First-principles data

Sr2CoSbO6 (space group C2/m); r2SCAN+U and HSE06; static dielectric constant 22